{"formula": "Li2CoSnO4", "sg": "C2", "xc": "r2SCAN+U", "principal EFG component Vzz at the Co site [×10²¹ V/m²]": -12.9, "ηQ(Co)": 0.41, "abs(CQ) for Co [MHz]": 131, "highest Co NQR frequency [MHz]": 27.6, "principal EFG component Vzz at the Sn site [×10²¹ V/m²]": -13.2, "ηQ(Sn)": 0.00}
{"formula": "trigonal In2S2Se", "sg": "#164", "xc": "r2SCAN+rVV10", "theoretical density [g/cc]": 4.86, "energy above the convex hull of competing phases [meV/atom]": 32, "cohesive energy of the solid [eV atom⁻¹]": 3.52}
{"formula": "trigonal cesium actinium molybdenum oxide CsAcMo2O8", "sg": "#164", "xc": "r2SCAN meta-GGA", "mean vibrational wavenumber of the Cs sublattice [cm⁻¹]": 47, "mean vibrational wavenumber of the Ac sublattice [cm⁻¹]": 96, "mean vibrational wavenumber of the Mo sublattice [cm⁻¹]": 294, "mean vibrational wavenumber of the O sublattice [cm⁻¹]": 396}
{"formula": "triclinic Br2I", "sg": "#2", "xc": "r2SCAN+rVV10", "energy above the convex hull [meV/atom]": 5, "cohesive energy of the solid [eV atom⁻¹]": 1.52, "theoretical density [g/cc]": 4.35, "formation energy with SOC [eV atom⁻¹]": -0.049}
{"formula": "Mg2PbCl6", "sg": "P-31m", "case": "+1.5% biaxial strain in the (0001) plane", "xc": "r2SCAN meta-GGA", "remark": "doubtful", "CBM effective mass [m₀]": 0.89}
{"formula": "tetragonal copper magnesium aluminum telluride Cu2MgAlTe4", "sg": "#121", "xc": "r2SCAN+rVV10", "ħω_p [eV]": 2.67, "square root of the mean-square Fermi velocity [×10⁵ m/s]": 3.44, "bulk resistivity × electron mean free path [×10⁻¹⁶ Ω m²]": 26.9, "lowest free-carrier plasma energy [eV]": 2.39, "largest principal plasma frequency [eV]": 2.80, "figure of merit ρλ along the optimal transport axis [×10⁻¹⁶ Ω m²]": 25.0}
{"formula": "glassy Ge0.06As0.19Te0.68Se0.07", "xc": "r2SCAN+rVV10", "remark": "a learned potential made the glass", "density (d) [g/cc]": 5.429, "Young's modulus E [GPa]": 19.680, "mean number of nearest neighbours": 2.420, "average bond distance [Å]": 2.692, "per-atom formation energy [eV atom⁻¹]": 0.088}
{"formula": "monoclinic bismuth indium gallium sulfide BiIn2GaS6", "sg": "#11", "case": "gallium antisite on the indium site (Ga_In), 2e site at (0.24, 0.25, 0.78), most favorable growth conditions for the defect", "xc": "r2SCAN+rVV10 with HSE06 band edges", "formation energy at the VBM for charge state +2 [eV]": 0.75, "formation energy at the VBM for charge state +1 [eV]": 0.29, "formation energy at the VBM for charge state 0 [eV]": 0.39, "formation energy at the VBM for charge state -1 [eV]": 3.02}
{"formula": "rhombohedral strontium calcium phosphide Sr8CaP6", "sg": "#148", "case": "p-type transport", "xc": "r2SCAN + spin-orbit coupling", "remark": "The undoped crystal's own electrons and holes change the coefficient by 10 μV/K or more up to 10¹⁸ per cm³ at 900 K, and the second set's often at heavier doping and lower temperature too. Those values hang on the gap, and on giving electrons and holes the same relaxation time. r2SCAN usually makes a gap too narrow. HSE06 gives these bands a gap of 1.23 eV", "(PF/τ)_max (300 K) [×10¹⁰ W/(m K² s)]": 5.0, "(PF/τ)_max (600 K) [×10¹⁰ W/(m K² s)]": 12, "(PF/τ)_max (900 K) [×10¹⁰ W/(m K² s)]": 19}
{"formula": "trigonal GeMgSe2", "sg": "#164", "case": "n-type carriers", "xc": "r2SCAN + spin-orbit coupling", "(PF/τ)_max (300 K, abs(S) ≥ 100 μV/K) [×10¹⁰ W/(m K² s)]": 15, "(PF/τ)_max (600 K, abs(S) ≥ 100 μV/K) [×10¹⁰ W/(m K² s)]": 70}
{"formula": "Ti3FeRh2", "sg": "P4/mmm", "case": "(110) surface, 6.2 Å film", "xc": "DFT-LDA", "electron work function [eV]": 4.62}
{"formula": "orthorhombic europium rhodium boride Eu2Rh5B4", "sg": "#69", "xc": "r2SCAN meta-GGA", "ε′(633 nm)": -0.06, "imaginary part of the dielectric constant at a wavelength of 633 nm": 21}
{"formula": "tetragonal calcium vanadium oxide Ca3VO4", "sg": "#139", "xc": "r2SCAN+U", "formation energy from the elements [eV atom⁻¹]": -2.96}
{"formula": "C24H24MnN2O8", "sg": "P-1", "xc": "r2SCAN+rVV10", "average partial charge on nitrogen by Bader partitioning [e]": -1.36, "average partial charge on hydrogen by Bader partitioning [e]": 0.26, "average partial charge on manganese by Bader partitioning [e]": 1.58, "average partial charge on carbon by Bader partitioning [e]": 0.22, "average partial charge on oxygen by Bader partitioning [e]": -1.28}
{"formula": "Au4InBiSb2", "sg": "I4/mmm", "xc": "HSE06 hybrid DFT", "computed band gap including spin-orbit coupling [eV]": 0.00}
{"formula": "(110) tetragonal Ru-Pt-Pd compound RuPt5Pd4 surface", "sg": "#123", "case": "7.7-Å-thick slab", "xc": "r2SCAN+SOC", "remark": "doubtful: it includes the strain energy of another functional's geometry", "surface energy [J/m²]": 2.07}
{"formula": "Sb (0001) (R-3m)/Cu2HgGeS4 (110) (I-42m) interface", "xc": "r2SCAN+rVV10", "remark": "this method failed a lab check: work of separation", "ideal work of separation (W_sep) [J/m²]": 0.42}
{"formula": "BaTiO3", "sg": "Amm2", "case": "O vacancy, site 4e at 0.5 0.24 0.27", "xc": "DD-RSH-CAM", "remark": "further charges may be stable; By its imaginary polar vibration the perfect crystal would distort at 0 K, and these numbers are for the undistorted form", "zero-phonon line energy E_ZPL for capture of a hole by the defect with charge +1 [eV]": 3.73, "lattice relaxation energy for hole capture by the +1 charge state [eV]": 1.44, "average phonon energy ⟨ħω⟩ for hole trapping at a defect of charge +1 [meV]": 82, "lower bound on the Huang–Rhys factor S for hole capture in charge state +1": 17.5}
{"formula": "rhombohedral KNbO3 (potassium niobium oxide)", "sg": "#148", "xc": "r2SCANh", "magnetic moment per atom [μB per atom]": 0.00}
{"formula": "Sr2Mn2OTe2F2", "sg": "I4/mmm", "xc": "r2SCAN meta-GGA", "average volume per atom [Å3/atom]": 20.2}
{"formula": "orthorhombic Ge2N3Na", "sg": "#36", "xc": "r2SCAN meta-GGA", "mean vibrational wavenumber of the Na sublattice [cm⁻¹]": 213, "mean vibrational wavenumber of the Ge sublattice [cm⁻¹]": 282, "mean vibrational wavenumber of the N sublattice [cm⁻¹]": 577}
{"formula": "Ba3Cr2S6", "sg": "R-3c", "xc": "r2SCAN meta-GGA", "principal EFG component Vzz at the Ba site [×10²¹ V/m²]": 8.60, "ηQ(Ba)": 0.83, "abs(CQ) for Ba [MHz]": 49.1, "highest Ba NQR frequency [MHz]": 27.2, "principal EFG component Vzz at the S site [×10²¹ V/m²]": -5.58, "ηQ(S)": 0.34}
{"formula": "orthorhombic calcium tantalum nitride Ca5TaN5", "sg": "#57", "xc": "a photodiode's simulation (drift-diffusion, with HSE06's gap and AMSET on r2SCAN's bands)", "bandwidth (BW) as a photodiode [GHz]": 3.72, "bandwidth-efficiency product [GHz]": 3.72, "J_sat [A/cm²]": 281.8, "quantum efficiency under 355 nm illumination [%]": 100}
{"formula": "Ca2Pd5Ga5", "sg": "Pmmm", "xc": "r2SCAN meta-GGA", "single-crystal elastic constant C44 [GPa]": 33.7, "single-crystal elastic constant C55 [GPa]": 37.0, "single-crystal elastic constant C66 [GPa]": 39.4}